- Th2SiO6 (C2): r²SCAN+rVV10 total (electronic + ionic) dielectric constant 16.8